Simulation summary

According to r2SCAN+U, trigonal Sr3Mn2PuO9 [P-3m1, trigonal] has a largest magnetic moment from the spin density integrated over an atomic sphere of 3.30 Bohr magnetons.